AlNi3Ti2 (space group P4/mmm) | DFT-r2SCAN | states at the Fermi level 0.90 per eV per atom
Zn11CuLa (space group C2/m) | DFT-r2SCAN | mean Bader basin volume (La) 21.6 Å³ | mean Bader basin volume (Cu) 14.0 Å³ | mean Bader basin volume (Zn) 15.1 Å³
SnCo2Nb (space group Pmma), neutral vacant Sn site (14-fold site), 32 atoms/cell | HSE03 | density of states within about 0.4 eV of the Fermi level 0.230 states/eV per atom | spin polarisation near the Fermi level 53.79 % | net spin moment of the cell 20.09 μB | largest spin moment on one atom 1.653 μB
BaNpTiO6 (space group P-31c) | r²SCAN shifted to the HSE06 gap | refractive index at long wavelengths 2.02 | electronic permittivity 4.09 | refractive index at 589 nm 2.08 | birefringence at long wavelengths 0.182 | birefringence at 589 nm 0.207 | Abbe number 25